With r2SCAN, we obtain for BaNi₂O₂ (I4₁/amd, no. 141) a cell volume V of 321.6 Å³, a number of formula units Z of 4 and a volume per atom of 16.08 Å³.
With LDA, we obtain for ZnSnO2 (P4mm) a volume of the unit cell (Z = 1) of 62.38 Å³.
Calculations on Tl₂Pb₂Ge₂O₇ (P3̄m1, no. 164) with r2SCAN yield a unit-cell volume of 237.1 Å³ and a number of atoms in the cell of 13.
With r2SCAN, we obtain for Ho₃AlN (Pm3̄m, no. 221) a unit cell volume (Z = 1) of 105.2 Å³.
Calculations on Cs₂SnO₂ (P1̄, no. 2) with r2SCAN+rVV10 yield a volume of the conventional unit cell of 273.3 Å³ and a number of formula units Z of 2.
Calculations on Y₃Zn (Cmmm, no. 65) with r2SCAN yield a unit cell volume of 226.0 Å³ and a number of formula units Z of 2.
With r2SCAN+rVV10, we obtain for Bi₁₂Te₁₇ (C2/m, no. 12) a unit cell volume of 2509 Å³ and a number of atoms in the cell of 58.
With r2SCAN+rVV10, we obtain for K₂ScPaSe₄ (P2/m, no. 10) a volume of the unit cell (Z = 1) of 219.3 Å³.
Calculations on K₂SnS₂ (P2₁/c, no. 14) with r2SCAN+rVV10 yield a cell volume (Z = 4) of 612.0 Å³ and a volume per atom of 30.60 Å³.
With PBE, we obtain for Sn₃Si₅ (P4̄3m, no. 215) a unit cell volume of 206.5 Å³ and a number of formula units Z of 1.
Calculations on Sc₃Pd₂Al₃Ga (P6̄, no. 174) with TM yield a unit-cell volume of 157.4 Å³ and a number of atoms in the cell of 9.
With r2SCAN, we obtain for BaMg2As2 (Pnma) a volume of the unit cell of 525.4 Å³, a number of atoms in the cell of 20 and a volume per atom of 26.27 Å³.
With r2SCAN, we obtain for ScIn₂N₃ (Cm, no. 8) a cell volume of 2064 Å³ and a number of atoms in the cell of 144.
With r2SCAN+rVV10, we obtain for ZnVTe2 (C2) a volume of the unit cell (Z = 4) of 472.8 Å³.
With SevenNet-l3i5 (machine-learned potential), we obtain for ZrTiCl₅F (I4mm, no. 107) (remark: not the ground state) a volume of the conventional unit cell of 453.1 Å³ and a number of atoms in the cell of 16.
Calculations on GdPtSn (P6̄2m, no. 189) with r2SCAN yield a conventional cell volume (9 atoms) of 198.2 Å³.
Calculations on InScNP (R3m, no. 160) with PET-MAD-S 1.6+D3(BJ) (machine-learned potential) yield a volume of the unit cell (hexagonal axes) of 232.2 Å³ and a number of atoms in the cell of 12.
With r2SCAN, we obtain for V₃MoN₄ (P6̄m2, no. 187) a conventional cell volume of 71.12 Å³ and a number of formula units Z of 1.
With PET-OMat-S+D3(BJ) (machine-learned potential), we obtain for MgHgS₂ (R3̄m, no. 166) a volume of the unit cell (hexagonal axes, 12 atoms) of 282.8 Å³.
Calculations on La₂GeI₂ (P3̄m1, no. 164) with r2SCAN+D3(BJ) yield a cell volume of 189.3 Å³ and a number of formula units Z of 1.
Calculations on ZrS (I4₁md, no. 109) with MS1 yield a unit-cell volume (8 atoms) of 143.1 Å³.
With PBE, we obtain for lithium niobate-type FeTiO₃ a conventional cell volume (hexagonal axes) of 314.1 Å³ and a number of formula units Z of 6.
Calculations on SrBi₂Nb₂O₉ (Cmc2₁, no. 36) with optB88-vdW yield a volume of the unit cell (56 atoms) of 781.2 Å³ and a volume per atom of 13.95 Å³.
Calculations on CaSiB₂O₆ (P1, no. 1) with r2SCAN yield a volume of the unit cell of 99.00 Å³ and a number of formula units Z of 1.
Calculations on Al₂Se₃ (R3̄m, no. 166) with HSE06+D3 yield a unit-cell volume (hexagonal axes) of 322.8 Å³ and a number of atoms in the cell of 15.
With r2SCAN, we obtain for Co₂Ni₄B₃ (I4/mcm, no. 140) a unit-cell volume (36 atoms) of 308.5 Å³.
With r2SCAN+rVV10, we obtain for AgSrO₂ (Cmcm, no. 63) a unit cell volume of 249.8 Å³ and a number of formula units Z of 4.
With r2SCAN, we obtain for LiLuMgAu (F4̄3m, no. 216) a volume of the unit cell of 310.9 Å³, a number of formula units Z of 4 and a volume per atom of 19.43 Å³.
With r2SCAN, we obtain for Th₂Ag (I4/mmm, no. 139) a unit cell volume of 173.5 Å³, a number of atoms in the cell of 6 and a volume per atom of 28.92 Å³.
Calculations on V₃₂N₃ (P2/m, no. 10) with r2SCAN yield a volume of the conventional unit cell of 440.6 Å³ and a number of formula units Z of 1.
With r2SCAN, we obtain for Ti₂IrPt₅ (Pbam, no. 55) a unit-cell volume of 238.6 Å³, a number of formula units Z of 2 and a volume per atom of 14.91 Å³.
With r2SCAN+D4, we obtain for AlTa4Se9 (P3m1) a conventional cell volume (Z = 1) of 408.7 Å³ and a volume per atom of 29.19 Å³.